Computed values

Formula & Symmetry & Case & Theory & Remark & Result \\
\hline
Au7 Ge2 Sn2 & C2/m & - & r²SCAN & - & Bader partial charge averaged over Au sites -0.35 e; Bader partial charge averaged over Sn sites 0.82 e; Bader partial charge averaged over Ge sites 0.42 e \\
Be1 Cd3 Te4 (110) & P-43m & - & r2SCAN+rVV10 & - & surface energy σ 0.39 J/m² \\
ErB2C2 & P4/mbm & (100) surface, ending in half a plane of Er over B & r²SCAN & - & direction-averaged surface stress (tensile positive) 0.1 N/m \\
In1 P1 S4 & I-4 & holes & r2SCAN with spin–orbit coupling & - & peak relaxation-time-normalized power factor at 300 K with S at least 100 μV K⁻¹ in absolute value 8.2 ×10¹⁰ W/(m K² s) \\
single-layer PtSe2/PtTe interface & - & - & r2SCAN+rVV10 & - & unrelaxed work of adhesion 0.346 J/m²; vertical separation d_z at the interface 3.28 Å; contact work function 4.78 eV; vacuum level change (sheet-covered minus bare surface) 0.226 eV \\
Hf1 Mn1 O4 & P2/c & - & r2SCAN with spin–orbit coupling & - & magnetocrystalline anisotropy coefficient 0.10 MJ/m³; magnetic anisotropy energy (MAE) 0.040 meV per magnetic atom \\
Sb2 Se2 Te1 & R-3m & -1% uniaxial strain along [11-20] & HSE12s+SOC & - & calculated band-gap energy 0.46 eV \\
Cu1 Ni5 (101) & P4/mmm & 7.2 Å film & DFT-LDA & doubtful: it includes the strain energy of another functional's geometry & surface energy σ 3.19 J/m² \\